{"formula": "cubic V6AsP", "sg": "F4132", "case": "double counting: fixed, bands: pbesol, kelvin: 600", "xc": "PBEsol+DMFT at 600 K with a fixed double counting, paramagnetic", "gap in the paramagnetic DMFT spectral function [eV]": 0.0, "m*/m_DFT from DMFT": 1.20, "linear specific-heat coefficient γ (DMFT, per f.u.) [mJ/(mol K²)]": 10.4, "DMFT long-time local moment along one axis in the paramagnetic state, maximum over sites [μ_B]": 0.10, "largest equal-time local moment along one axis in DMFT [μ_B]": 1.84}
{"formula": "monoclinic ZnHg2S3", "sg": "Cc", "xc": "PBEsol", "frequency of the lowest Γ-point optical mode (negative values denote imaginary frequencies) [cm⁻¹]": 26.09}
{"formula": "tetragonal HfNbCu2Si4", "sg": "P4mm", "xc": "HSE06", "formation energy from the elements [eV/atom]": -0.49}
{"formula": "tetragonal Np2Pd2In", "sg": "P4/mbm", "xc": "r2SCAN", "total magnetic moment per atom [μB/atom]": 0.00}
{"formula": "β-BaHf(PO4)2", "xc": "r2SCAN", "energy separation ΔE to the next valence band [eV]": 0.00}
{"formula": "double perovskite Tb2NiMnO6", "xc": "r2SCAN+U", "remark": "4f moments left out", "max. atomic moment [μ_B]": 2.71, "net magnetization [T]": 0.53, "energy gain of the FM state over the most stable alternative spin configuration [meV per magnetic atom]": 15}
{"formula": "GeO2", "case": "Pd diffusing interstitially, α-quartz, 2+ charge state", "xc": "RPA+ on HSE06's orbitals", "remark": "this method missed its lab check", "activation energy for migration along [0 0 1] [eV]": 0.90}
{"formula": "orthorhombic SrCa2Ir", "sg": "Cmcm", "xc": "r2SCAN", "Vzz(Sr) [×10²¹ V/m²]": 4.66, "EFG asymmetry parameter η at the Sr site": 0.05, "magnitude of CQ(Sr) [MHz]": 34.3, "highest zero-field quadrupole resonance frequency of the Sr nuclei [MHz]": 5.72, "Vzz(Ca) [×10²¹ V/m²]": 2.12, "EFG asymmetry parameter η at the Ca site": 0.29}
{"formula": "Y4AgSe3", "sg": "Cmmm", "xc": "r2SCAN", "elastic tensor component C44 [GPa]": 19.8, "elastic tensor component C55 [GPa]": 65.7, "elastic tensor component C66 [GPa]": 20.6}
{"formula": "antiperovskite Sr3SbN", "sg": "Pm-3m", "case": "mobile holes (h⁺)", "xc": "HSE06+SOC", "Seebeck coefficient α for a doping density of 1e+18/cm³ at 600 K [uV/K]": 492, "Seebeck coefficient α for a doping density of 1e+19/cm³ at 600 K [uV/K]": 298, "Seebeck coefficient α for a doping density of 1e+20/cm³ at 600 K [uV/K]": 138, "Seebeck coefficient α for a doping density of 1e+21/cm³ at 600 K [uV/K]": 61}
{"formula": "monoclinic HgCd5Br12", "sg": "C2/m", "xc": "r2SCAN+rVV10", "hull distance [meV per atom]": 4, "cohesive energy per atom [eV/atom]": 2.36, "D_calc [g/cm^3]": 5.51, "E_form (SOC) [eV/atom]": -0.955}
{"formula": "Rh on ZnO(10-10)", "xc": "r2SCAN with HSE06 band edges", "remark": "this method failed its lab check", "n-type Schottky barrier height [eV]": 0.40, "p-type Schottky barrier height [eV]": 2.10}